DFT results

With r²SCAN, we obtain for Ca12Ni6Ga (Im-3) a magnetisation of 0.058 T and a spin polarisation at Fermi level of -28 %.

Calculations on Nb3TcSi8 (I4/mmm) with r²SCAN yield a volume of 14 Å³ per atom.